Computed values

formula  space group  theory  volume [Å^3/atom]
Ba6Si2OS  P2_1/c  r²SCAN+rVV10  34